Calculated properties

DFT (LDA) predicts that LaLuO3 [P3m1] has a unit cell volume of 69.48 Å³ and a number of formula units Z of 1. DFT-PBEsol gives In2AuBi [F-43m] a unit cell volume of 389.4 Å³ and a number of formula units Z of 4. DFT-r2SCAN predicts that RbHCl2 [I4/mcm] has a volume of the unit cell (Z = 4) of 420.4 Å³. DFT-PBEsol predicts that tetragonal Ga4InSb5 [I-4m2, tetragonal] has a cell volume of 595.2 Å³ and a number of formula units Z of 2.